First-principles data

PBEsol+DMFT run on TaMoN2 in Cmc21 finished: γel = 5.060 mJ/(mol K²)
PBEsol+DMFT run on Hf2ZrTiN2 in Amm2, #38 finished: γel = 7.632 mJ/(mol K²)
PBEsol+DMFT run on Ru4Rh3Co in Pm finished: γel = 33.944 mJ/(mol K²)
PBEsol+DMFT run on Ti3Co5 in Cmmm finished: γel = 20.480 mJ/(mol K²)